r2SCAN+U with the gap of HSE06, with independent particles predicts that MoO7Y3 (C2221, No. 20) has a film's extinction coefficient k at 193 nm of 0.40 and a film's refractive index n at 193 nm of 2.35.